DFT results

crystal	symmetry	functional	remark	result
orthorhombic MgInBr₃	Pnma	r²SCAN+rVV10	-	total magnetic moment per formula unit 0.00 μB
monoclinic KNa₃B₃C₂₁	Cm	r2SCAN	-	net magnetic moment per f.u. 0.00 μ_B
monoclinic Pb₂CoAs₂O₈	C2/m	PBE+U	-	magnetic moment per formula unit 0.00 μB
tetragonal Tl₂MnCl₅Br	I4mm	optB88-vdW	another spin order may be lower	magnetic moment 3.00 μB per formula unit
trigonal Cr₄Zn₂CAs	P3̄m1	HSE06	doubtful: the cell isn't fully relaxed; another spin order may be lower	total magnetic moment 14.28 μB per formula unit
trigonal K₂NaTlV₂O₆F₂	P3̄m1	BEEF-vdW	-	magnetic moment per formula unit 0.00 μB
Ti2Te2S	P-3m1	rev-vdW-DF2	-	magnetic moment 0.00 μB per formula unit
LaPu2B6C3	R-3m	LDA	not the ground state	net magnetic moment per f.u. 9.00 μ_B
Nd2TbTaN4	C2/c	PBEsol	4f moments left out	total spin moment 0.00 μB per formula unit
monoclinic HgBi₂P₂	C2/m	r²SCAN+rVV10	-	magnetic moment 0.00 μB/formula unit
monoclinic Ca₄Ni₃C₅	C2/m	PBE	-	total spin moment 0.00 μB per formula unit
Sr2CrGeO6	Fm-3m	r2SCAN	other calculations of this phase find no net moment	magnetic moment per formula unit 2.0 μB
cubic Mn₆ZnGaN₂	Fm3̄m	PBE	other calculations of this phase find no net moment	magnetic moment 7.28 μB per formula unit
Ga2S3	I41/amd	r2SCAN	-	magnetic moment 0.00 μB per formula unit
monoclinic TaW₄	C2/m	r2SCAN	-	total moment μ_tot 0.00 μB per formula unit
monoclinic BaSi(PO₄)₂	C2/m	r²SCAN+rVV10	-	net magnetic moment 0.00 μB/formula unit